{"compound": "Ag2CdSnTe3S", "space_group": "Cm", "method": "r²SCAN+rVV10", "conventional cell volume [Å³]": 491.0, "number of atoms in the cell": 16}